monoclinic Ba1 O8 V3 [P21/m, No. 11] by r2SCAN+DMFT on the frontier bands at 600 K => instantaneous on-site magnetic moment along a single axis from dynamical mean-field theory applied to the frontier bands 1 Bohr magnetons